First-principles data

Calculations on HoZnSn2 (P4/nmm) with r2SCAN (remark: metallic, and in good metals electrons carry most of the heat) yield a Pugh's ratio B/G of 1.96, a longitudinal sound velocity of 3.69 km/s, a shear-wave speed cs of 2.04 km/s, a mean acoustic wave velocity of 2.27 km/s, a T_Debye of 238 K and a κph,min of 0.54 W m-1 K-1.
Calculations on NH4Y(SO4)2·H2O (P21/c) with r2SCAN yield a Pugh's ratio B/G of 2.26, a longitudinal sound velocity of 4.99 km/s, a shear-wave speed cs of 2.63 km/s, a mean acoustic wave velocity of 2.94 km/s, a T_Debye of 406 K and a κph,min of 1.2 W m-1 K-1.
Calculations on AgIn3P2Te2 (P-4m2) with r2SCAN+rVV10 yield a Pugh's ratio B/G of 2.80, a longitudinal sound velocity of 3.89 km/s, a shear-wave speed cs of 1.91 km/s, a mean acoustic wave velocity of 2.15 km/s, a T_Debye of 208 K and a κph,min of 0.45 W m-1 K-1.
With r2SCAN, we obtain for EuCo2Al9 (P6/mmm) (remark: metallic, and in good metals electrons carry most of the heat) a Pugh's ratio B/G of 1.40, a longitudinal sound velocity of 6.59 km/s, a shear-wave speed cs of 3.99 km/s, a mean acoustic wave velocity of 4.41 km/s, a T_Debye of 509 K and a κph,min of 1.2 W m-1 K-1.
Calculations on Cs2Li2TiSe4 (C222) with r2SCAN+rVV10 yield a Pugh's ratio B/G of 1.54, a longitudinal sound velocity of 3.06 km/s, a shear-wave speed cs of 1.81 km/s, a mean acoustic wave velocity of 2.00 km/s, a T_Debye of 192 K and a κph,min of 0.39 W m-1 K-1.
With r2SCAN, we obtain for Y6CrO12 (R-3) a Pugh's ratio B/G of 2.45, a longitudinal sound velocity of 6.79 km/s, a shear-wave speed cs of 3.49 km/s, a mean acoustic wave velocity of 3.91 km/s, a T_Debye of 493 K and a κph,min of 1.4 W m-1 K-1.
Calculations on WAl6 (Cmcm) with r2SCAN (remark: metallic, and in good metals electrons carry most of the heat) yield a Pugh's ratio B/G of 1.89, a longitudinal sound velocity of 6.05 km/s, a shear-wave speed cs of 3.37 km/s, a mean acoustic wave velocity of 3.76 km/s, a T_Debye of 437 K and a κph,min of 1.1 W m-1 K-1.
Calculations on KPr(SO4)2 (P-1) with r2SCAN yield a Pugh's ratio B/G of 1.87, a longitudinal sound velocity of 4.73 km/s, a shear-wave speed cs of 2.64 km/s, a mean acoustic wave velocity of 2.94 km/s, a T_Debye of 369 K and a κph,min of 0.99 W m-1 K-1.
Calculations on orthorhombic samarium manganite with r2SCAN+U yield a Pugh's ratio B/G of 2.18, a longitudinal sound velocity of 6.09 km/s, a shear-wave speed cs of 3.25 km/s, a mean acoustic wave velocity of 3.63 km/s, a T_Debye of 475 K and a κph,min of 1.4 W m-1 K-1.
With r2SCAN, we obtain for NiCo2Te4 (C2/m) (remark: metallic, and in good metals electrons carry most of the heat) a Pugh's ratio B/G of 1.70, a longitudinal sound velocity of 3.98 km/s, a shear-wave speed cs of 2.29 km/s, a mean acoustic wave velocity of 2.54 km/s, a T_Debye of 278 K and a κph,min of 0.64 W m-1 K-1.
With r2SCAN, we obtain for BaNbVO6 (P3) a Pugh's ratio B/G of 2.40, a longitudinal sound velocity of 5.38 km/s, a shear-wave speed cs of 2.78 km/s, a mean acoustic wave velocity of 3.12 km/s, a T_Debye of 378 K and a κph,min of 1.0 W m-1 K-1.
With r2SCAN, we obtain for NaMg2V3O10 (P-1) a Pugh's ratio B/G of 2.01, a longitudinal sound velocity of 6.38 km/s, a shear-wave speed cs of 3.49 km/s, a mean acoustic wave velocity of 3.89 km/s, a T_Debye of 499 K and a κph,min of 1.4 W m-1 K-1.
Calculations on Sr7Mn4O13 (P21/c) with r2SCAN+U yield a Pugh's ratio B/G of 1.70, a longitudinal sound velocity of 5.64 km/s, a shear-wave speed cs of 3.24 km/s, a mean acoustic wave velocity of 3.60 km/s, a T_Debye of 444 K and a κph,min of 1.2 W m-1 K-1.
Calculations on Sr2NiTiO6 (Fm-3m) with r2SCAN+U yield a Pugh's ratio B/G of 1.56, a longitudinal sound velocity of 7.81 km/s, a shear-wave speed cs of 4.59 km/s, a mean acoustic wave velocity of 5.09 km/s, a T_Debye of 677 K and a κph,min of 1.9 W m-1 K-1.
Calculations on MnGe(BO3)2 (R-3) with r2SCAN+U yield a Pugh's ratio B/G of 1.96, a longitudinal sound velocity of 7.99 km/s, a shear-wave speed cs of 4.40 km/s, a mean acoustic wave velocity of 4.91 km/s, a T_Debye of 697 K and a κph,min of 2.1 W m-1 K-1.
Calculations on La3Pd4Si2 (C2/m) with r2SCAN (remark: metallic, and in good metals electrons carry most of the heat) yield a Pugh's ratio B/G of 3.68, a longitudinal sound velocity of 3.89 km/s, a shear-wave speed cs of 1.74 km/s, a mean acoustic wave velocity of 1.96 km/s, a T_Debye of 208 K and a κph,min of 0.52 W m-1 K-1.